orthorhombic YNaSSe (Cmmm) by r²SCAN -> theoretical electronic band gap 2.10 eV
tetragonal La5Pd2Au (I4/mcm) by r²SCAN -> magnetic moment at the Pd site 0.03 Bohr magnetons
AgCo(SO4)2 (P-1) by r²SCAN+U -> E_hull 46 meV atom⁻¹, theoretical density 4.27 g/cm^3
orthorhombic BaLaAuTe3 (Cmcm) by HSE06+SOC -> Seebeck coefficient S of the undoped material at 600 K 152 μV/K, Seebeck coefficient S of the undoped material at 900 K 54 μV/K